{"compound": "BaGe", "space_group": "Cmcm", "system": "holes", "method": "HSE06 + SOC", "S (900 K, doping 1e+18 cm⁻³) [μV/K]": -16, "S (900 K, doping 1e+19 cm⁻³) [μV/K]": -15, "S (900 K, doping 1e+20 cm⁻³) [μV/K]": -12, "S (900 K, doping 1e+21 cm⁻³) [μV/K]": 15}
{"compound": "Y3IrPt2Sn3 intermetallic", "space_group": "P-62m", "method": "DFT (r2SCAN)", "dip position in the reflection spectrum [nm]": 460, "reflectivity at the dip [%]": 43}